Calculated properties

| Compound | Space group | System | Theory | Remark | Result |
|---|---|---|---|---|---|
| wolframite-type InVO₄ | - | Co_In center | r2SCAN with HSE06 band edges | further charges may be stable | charge-state transition level (+3/+2) under the CBM 2.34 eV; charge-state transition level (+2/+1) referenced to the VBM 0.80 eV; charge-state transition level (+2/+1) under the CBM 2.24 eV; charge-state transition level (+1/0) referenced to the VBM 1.08 eV; charge-state transition level (+1/0) under the CBM 1.96 eV |
| triclinic La₄Bi₂O₉ (lanthanum bismuth oxide) | P1 | N_O center, site 1a at 0.82 0.83 0.17 | r2SCAN with HSE06 band edges | - | charge-state transition level (+3/+2) under the CBM 3.55 eV |
| Ca6GaN5 | P63/mcm | interstitial N | r2SCAN with HSE06 band edges | further charges may be stable | charge-state transition level (+3/+2) under the CBM 1.60 eV; charge-state transition level (+2/+1) referenced to the VBM 0.38 eV; charge-state transition level (+2/+1) under the CBM 1.25 eV; charge-state transition level (+1/0) referenced to the VBM 1.52 eV; charge-state transition level (+1/0) under the CBM 0.11 eV |
| rhombohedral Zn₄SeS₃ | R3m | Al_Zn center, site 3a at 0 0 0 | r2SCAN with HSE06 band edges | - | charge-state transition level (+1/0) under the CBM 0.03 eV |
| double perovskite Sr₂InTaO₆ | - | V_Sr center | r2SCAN with HSE06 band edges | - | charge-state transition level (+2/+1) under the CBM 5.11 eV; charge-state transition level (-1/-2) referenced to the VBM 1.33 eV; charge-state transition level (-1/-2) under the CBM 4.52 eV |
| monoclinic Ca₃AlN₃ (calcium aluminum nitride) | P2₁/c | Fe_Al center | r2SCAN with HSE06 band edges | further charges may be stable | charge-state transition level (+3/+2) under the CBM 3.16 eV; charge-state transition level (+2/+1) referenced to the VBM 0.82 eV; charge-state transition level (+2/+1) under the CBM 2.82 eV; charge-state transition level (+1/0) referenced to the VBM 1.42 eV; charge-state transition level (+1/0) under the CBM 2.22 eV |
| monoclinic Li₅TaO₅ (lithium tantalum oxide) | C2/m | Co_Li center, site 4i at 0.29 0 0.15 | r2SCAN with HSE06 band edges | - | charge-state transition level (+4/+3) under the CBM 4.96 eV; charge-state transition level (+3/+2) referenced to the VBM 0.95 eV; charge-state transition level (+3/+2) under the CBM 4.42 eV; charge-state transition level (+2/+1) referenced to the VBM 2.02 eV; charge-state transition level (+2/+1) under the CBM 3.34 eV |
| orthorhombic CsBF₄ | Pnma | O_F center, site 4c at 0.12 0.25 0.56 | r2SCAN with HSE06 band edges | - | charge-state transition level (+2/+1) under the CBM 9.44 eV; charge-state transition level (+1/0) referenced to the VBM 1.83 eV; charge-state transition level (+1/0) under the CBM 8.21 eV; charge-state transition level (0/-1) referenced to the VBM 5.26 eV; charge-state transition level (0/-1) under the CBM 4.78 eV |
| monoclinic RbZn(HSeO₃)₂Cl | P2/c | Oᵢ center | r2SCAN with HSE06 band edges | - | charge-state transition level (+2/+1) under the CBM 5.14 eV; charge-state transition level (+1/0) referenced to the VBM 1.08 eV; charge-state transition level (+1/0) under the CBM 4.82 eV; charge-state transition level (-1/-2) referenced to the VBM 3.38 eV; charge-state transition level (-1/-2) under the CBM 2.53 eV |
| TlTaS3 | Pnma | S vacancy, site 4c at 0.25 0.25 0.79 | r2SCAN with HSE06 band edges | further charges may be stable | charge-state transition level (+2/+1) under the CBM 0.02 eV; charge-state transition level (+1/0) under the CBM 0.00 eV |
| orthorhombic Th₂O(PO₄)₂ | Cmce | N_O center, site 16g at 0.17 0.18 0.42 | r2SCAN with HSE06 band edges | - | charge-state transition level (+3/+2) under the CBM 6.47 eV; charge-state transition level (0/-1) referenced to the VBM 2.49 eV; charge-state transition level (0/-1) under the CBM 4.46 eV |
| trigonal Mg₂Al₂S₅ (magnesium aluminum sulfide) | P-3m1 | Al_S center, site 2d at 1/3 2/3 0.39 | HSE06 | further charges may be stable | charge-state transition level (+3/+1) under the CBM 1.46 eV; charge-state transition level (+1/-1) referenced to the VBM 1.85 eV; charge-state transition level (+1/-1) under the CBM 1.09 eV; charge-state transition level (-1/-3) referenced to the VBM 2.43 eV; charge-state transition level (-1/-3) under the CBM 0.51 eV |
| triclinic Na₄GeO₄ | P-1 | C_O center, site 2i at 0.35 0.85 0.93 | r2SCAN with HSE06 band edges | - | charge-state transition level (+4/+3) under the CBM 3.79 eV; charge-state transition level (+1/0) referenced to the VBM 2.67 eV; charge-state transition level (+1/0) under the CBM 1.99 eV |
| monoclinic MgSiAsP | Cc | Al_Mg center | r2SCAN with HSE06 band edges | - | charge-state transition level (+1/0) under the CBM 0.04 eV |
| trigonal SiC | P3m1 | Liᵢ center | r2SCAN with HSE06 band edges | - | charge-state transition level (+1/0) under the CBM 0.05 eV |
| tetragonal SiS2 | I-42d | Si on S's site | r2SCAN with HSE06 band edges | further charges may be stable | charge-state transition level (+2/+1) under the CBM 3.22 eV; charge-state transition level (+1/0) referenced to the VBM 1.55 eV; charge-state transition level (+1/0) under the CBM 2.66 eV; charge-state transition level (0/-1) referenced to the VBM 2.60 eV; charge-state transition level (0/-1) under the CBM 1.61 eV |
| a-Zr₃₃.₃₃O₆₆.₆₇ (at.%) | - | Feᵢ center, mean over sites | HSE06 | this method failed its lab check; a learned potential made the glass | charge-state transition level (+4/+3) under the CBM 4.60 eV; charge-state transition level (+3/+2) referenced to the VBM 1.97 eV; charge-state transition level (+3/+2) under the CBM 3.24 eV; charge-state transition level (+2/+1) referenced to the VBM 3.67 eV; charge-state transition level (+2/+1) under the CBM 1.54 eV |
| CuNbO3 | P21/c | F on O's site, site 4e at 0.25 0.62 0.01 | r2SCAN with HSE06 band edges | further charges may be stable | charge-state transition level (+1/0) under the CBM 0.01 eV |
| orthorhombic MgSnN₂ | - | C_N center, site 4a at 0.08 0.62 0.38 | r2SCAN with HSE06 band edges | - | charge-state transition level (+3/+1) under the CBM 2.09 eV; charge-state transition level (+1/0) referenced to the VBM 0.54 eV; charge-state transition level (+1/0) under the CBM 1.74 eV; charge-state transition level (0/-1) referenced to the VBM 1.65 eV; charge-state transition level (0/-1) under the CBM 0.62 eV |
| Ca4Si2O7F2 | P21/c | S on F's site, site 4e at 0.43 0.51 0.6 | r2SCAN with HSE06 band edges | - | charge-state transition level (+3/+2) under the CBM 6.26 eV; charge-state transition level (+2/+1) referenced to the VBM 1.48 eV; charge-state transition level (+2/+1) under the CBM 4.97 eV; charge-state transition level (+1/0) referenced to the VBM 2.08 eV; charge-state transition level (+1/0) under the CBM 4.38 eV |
| monoclinic MgCdO₂ (magnesium cadmium oxide) | Cm | Fe_Mg center, site 2a at 0.26 0 0.76 | r2SCAN with HSE06 band edges | further charges may be stable; Its formation energy is below zero at every Fermi level, so either the crystal takes up this defect in bulk, or a competing phase that would limit it isn't listed | charge-state transition level (+2/+1) under the CBM 2.38 eV |
| monoclinic Mg₃ZnO₄ (magnesium zinc oxide) | Cm | Co_Mg center, site 2a at 0.25 0 0.92 | r2SCAN with HSE06 band edges | - | charge-state transition level (+2/+1) under the CBM 3.93 eV; charge-state transition level (+1/0) referenced to the VBM 1.96 eV; charge-state transition level (+1/0) under the CBM 2.36 eV |